Computed values

DFT (LDA) run on CdHg3STe3 (Pmm2) finished: unit-cell volume = 250.5 Å³, number of formula units Z = 1, volume per atom = 31.32 Å³
DFT-HSE06 run on RbFeMo2O8 (P-3m1) finished: unit cell volume = 216.7 Å³, number of atoms in the cell = 12